Computed values

We ran r2SCAN meta-GGA on SnTa2 (I4/mmm) and found that its reflectance (450 nm) is 50 %, its reflectance (550 nm) is 51 %, its reflectance (633 nm) is 53 % and its reflectance (650 nm) is 53 %.
When NiInSb (F-43m) is calculated with HSE06 hybrid DFT, the calculated band gap with spin-orbit coupling is 0.00 eV.